DFT results

compound; symmetry; method; unit-cell volume (Z = 2) [Å³]
Y8Ge5Te; I-4; r²SCAN; 705.9